Simulation summary

Compound, Symmetry, Functional, Result
YSiO, No. 166, GGA-PBEsol, volume of the conventional unit cell (hexagonal axes) 301.3 Å³; number of atoms in the cell 18
HfSb, P4/nmm, r²SCAN, volume of the conventional unit cell (4 atoms) 92.76 Å³
LiAlS₂, No. 122, PET-OMat-S+D3(BJ) (machine-learned potential), volume of the conventional unit cell 306.4 Å³; number of formula units Z 4; volume per atom 19.15 Å³
SrTi₂HfO₆, No. 123, GGA-PBEsol, volume of the conventional unit cell 113.3 Å³; number of atoms in the cell 10; volume per atom 11.33 Å³
LaScO₃, No. 187, vdW-DF3-opt2, volume of the conventional unit cell (Z = 1) 92.62 Å³
Ag₂GaAlS₄, No. 82, r²SCANh, volume of the conventional unit cell (16 atoms) 341.4 Å³; volume per atom 21.34 Å³
AgAlO2, P63/mmc, SCAN+rVV10, volume of the conventional unit cell 86.93 Å³; number of atoms in the cell 8
β-Ge3N4, P63/m, PET-OMAD-S+D3(BJ) (machine-learned potential), volume of the conventional unit cell 170.9 Å³; number of formula units Z 2
SrBr2, R-3m, r²SCAN+rVV10, "volume of the conventional unit cell (hexagonal axes, Z = 6) 653.0 Å³"
Li₂BaSnTe₄, No. 121, r²SCAN+rVV10, volume of the conventional unit cell 531.2 Å³; number of formula units Z 2
CsAl3Sb2Te2, P42/mmc, r²SCAN+rVV10, volume of the conventional unit cell 525.4 Å³; number of formula units Z 2
Rh₂PdPt₉, No. 123, r²SCAN, volume of the conventional unit cell (12 atoms) 181.0 Å³
HfTa4C2N2, C2/m, GGA-PBEsol, volume of the conventional unit cell 214.6 Å³; number of atoms in the cell 18; volume per atom 11.92 Å³
Li4O(OH)2, I4/mmm, optB86b-vdW, volume of the conventional unit cell 152.5 Å³; number of formula units Z 2
tetragonal Nb₅Ge₃, -, GGA-PBE, volume of the conventional unit cell (32 atoms) 542.8 Å³
Cs₂Ge₂O₃, No. 166, r²SCAN+rVV10, volume of the conventional unit cell (hexagonal axes) 481.8 Å³; number of formula units Z 3
Hf₂Ti₂NbN₅, No. 8, LDA, volume of the conventional unit cell (Z = 2) 205.1 Å³
NbO₂I, No. 40, r²SCAN+rVV10, volume of the conventional unit cell (16 atoms) 308.8 Å³
GdCoGe₃, No. 31, GGA-PBEsol, volume of the conventional unit cell (Z = 2) 176.6 Å³
LaFCl₂, No. 194, SevenNet-l3i5+D3(BJ) (machine-learned potential), volume of the conventional unit cell 190.8 Å³; number of atoms in the cell 8
MgPtAu₄Sc₂O₈, No. 12, r²SCAN, volume of the conventional unit cell 425.6 Å³; number of atoms in the cell 32
In₇Sn₂, No. 162, GGA-PBEsol, volume of the conventional unit cell (Z = 1) 232.1 Å³
Nb4AuC2, Cmcm, r²SCAN, volume of the conventional unit cell 405.7 Å³; number of formula units Z 4; volume per atom 14.49 Å³
MnAs, No. 216, optB88-vdW, volume of the conventional unit cell 176.1 Å³; number of formula units Z 4